Calculated properties

La3IrO7 (Cmcm) by DFT-r2SCAN -> M_tot 0.00 μB per formula unit
V4Co2Ni3Si3 (Amm2) by DFT-r2SCAN -> magnetic moment 0.59 μB/formula unit
TlNiScF6 (P312) by SCAN+rVV10 (remark: another spin order may be lower) -> net magnetic moment 2.00 μB per formula unit
V4SiAs4 (P21/m) by r2SCAN+rVV10 -> total magnetization per formula unit 0.00 μ_B